According to PBEsol, Y5Bi4S [R-3m, No. 166] has a unit-cell volume (hexagonal axes) of 845.1 Å³ and a number of atoms in the cell of 30. At the PBE level, PdAgCoIn [P3m1, No. 156] shows a unit-cell volume of 66.52 Å³, a number of formula units Z of 1 and a volume per atom of 16.63 Å³. At the PET-OMat-S (machine-learned potential) level, Ni3In [Pm-3m] shows a unit-cell volume of 51.99 Å³ and a number of formula units Z of 1. According to PBE, LiBa4Sb3O12 [Im-3m] has a unit-cell volume of 578.0 Å³, a number of atoms in the cell of 40 and a volume per atom of 14.45 Å³. At the HSE06 level, Rh2AuGe [Fm-3m, No. 225] shows a unit-cell volume (Z = 4) of 234.4 Å³ and a volume per atom of 14.65 Å³. At the r2SCAN level, FeCo3AlSi [P3m1, No. 156] shows a unit-cell volume of 66.18 Å³ and a number of atoms in the cell of 6. At the r2SCAN level, HfPt9Al2 [P4/mmm, No. 123] shows a unit-cell volume of 182.2 Å³ and a number of formula units Z of 1. At the r2SCAN level, Heusler NbRu2Ga [Fm-3m] shows a unit-cell volume (Z = 4) of 233.4 Å³. According to PBEsol, Ta3Nb2Ru5 [P4/mmm] has a unit-cell volume of 155.2 Å³ and a number of formula units Z of 1. At the r2SCAN level, RbSnInBr2Cl4 [C2, No. 5] shows a unit-cell volume (Z = 2) of 631.2 Å³. At the PBEsol level, Zr2PtPd [P21/m, No. 11] shows a unit-cell volume (Z = 2) of 148.7 Å³. At the TM level, RuPtPdNi5 [P4/mmm, No. 123] shows a unit-cell volume (Z = 1) of 95.82 Å³. According to PET-OMAD-S+D3(BJ) (machine-learned potential), titanium(IV) nitride [Pnma, No. 62] has a unit-cell volume of 266.4 Å³ and a number of atoms in the cell of 28. At the PBE level, chalcopyrite silver indium telluride shows a unit-cell volume (16 atoms) of 560.3 Å³ and a volume per atom of 35.02 Å³. According to r2SCAN, PdZnAs [F-43m, No. 216] has a unit-cell volume (12 atoms) of 208.9 Å³. At the revPBE0 level, MgZn2CdTe4 [Pm, No. 6] shows a unit-cell volume of 258.2 Å³, a number of formula units Z of 1 and a volume per atom of 32.27 Å³.